compound	space group	system	theory	remark	result
2D heterostructure bismuth telluride/PtSeS	-	-	r2SCAN+rVV10 with HSE06 band edges	-	conduction band offset Ec(Bi2Te3) − Ec(PtSeS) -0.566 eV
cubic NaSbF6	Fm-3m	(111) slab, top layer a half layer of Na, then 3 F	r²SCAN	-	outward displacement of the outermost Na atoms relative to the slab centre -1.79 Å
triclinic Rb2CuCr4O14·2H2O	P-1	-	r2SCAN+U	-	magnitude of e²qQ/h at the Cu site 102 MHz; maximum copper nuclear quadrupole resonance (NQR) frequency 52.2 MHz
orthorhombic TaSr3N3	Cmcm	-	MACE-MPA-0 (machine-learned potential)	-	Voigt–Reuss–Hill shear modulus 33.32 GPa; polycrystalline Young's modulus (Hill) 85.74 GPa; Poisson's ratio from the Hill-averaged bulk and shear moduli 0.287; longitudinal sound speed in the polycrystalline material 4.374 km s⁻¹; transverse elastic wave velocity in the polycrystal 2.392 km s⁻¹; θD^el 293.6 K
trigonal Cu2Pd3Mg	P-3m1	-	r²SCAN	-	shear modulus 53.6 GPa; Young's modulus of elasticity 143 GPa; Poisson ratio 0.34; ρ 9.41 g/cm3; inverse volume compressibility 148 GPa; universal elastic anisotropy (AU) 2.5
monoclinic Ge5Te4Se	C2/m	-	HSE06+SOC	-	S (undoped, highest-σ direction, 600 K) 184 μV K⁻¹
tetragonal SnGa3Ni4Sr2	P-4m2	-	r²SCAN	-	electronic density of states at the Fermi level N(EF) 0.56 per eV per atom
orthorhombic MgH4C4O6	I222	-	r²SCAN	-	αe 4.43; electron-polaron binding energy Eb 302 meV; electron polaron effective mass 9.8 m_e; Fröhlich α (holes) 4.74; binding energy of the hole polaron 323 meV; h⁺ polaron eff. mass 12 m_e
monoclinic InAc2Rb3O6	C2/m	-	r²SCAN	-	electron effective mass me* at 5° from a 0.37 m_e; electron effective mass along b 0.38 m_e; effective mass of electrons at an angle of 5° to the normal of the ab plane 0.42 m_e
monoclinic TaSrF7	P2_1/m	hole carriers	r2SCAN+SOC	The holes are so heavy that they may hop rather than move in bands, which the calculation assumes	Seebeck coefficient (1e+18 cm⁻³ doping, 300 K) 709 μV K⁻¹; Seebeck coefficient (1e+19 cm⁻³ doping, 300 K) 511 μV K⁻¹; Seebeck coefficient (1e+20 cm⁻³ doping, 300 K) 316 μV K⁻¹; Seebeck coefficient (1e+21 cm⁻³ doping, 300 K) 148 μV K⁻¹
Na2Li3InO4	C2	-	DD-r2SCANH+SOC	-	calculated band-gap energy 4.03 eV
AcGa(PO4)2	P-3	-	HSE06	-	calculated direct band gap 7.54 eV; calculated band gap in the presence of spin-orbit coupling 7.13 eV; calculated lowest direct bandgap including spin-orbit interaction 7.49 eV
hexagonal VMn2S3	P-6m2	-	r2SCAN+rVV10	-	maximum on-site magnetic moment 4.28 μB; magnetic polarization J 0.00 T; E(lowest non-FM order) − E(FM) -174 meV per magnetic atom
CaYPdAg	F-43m	-	r²SCAN	-	unscreened plasma energy of the conduction electrons 5.85 eV; lowest plasmon energy 9.98 eV; −ε′/ε″ (633 nm) 0.83; absorptance averaged over the solar spectrum in the opaque limit 37 %; visible light transmittance of a 10 nm film 51 %; ⟨ε2^inter⟩ (800–2500 nm) 8.1
niobium nitride (100)–1L-BiOI interface	-	-	r2SCAN+rVV10	-	unrelaxed work of separation W_sep 0.633 J m-2; interlayer distance 3.11 Å; work function Φ of the contact 3.237 eV; ΔE_vac on adding the sheet 0.738 eV
hexagonal Co3Si	P6_3/mmc	+2% (10-10) biaxial strain	TM	-	average volume per atom 10.4 Å3/atom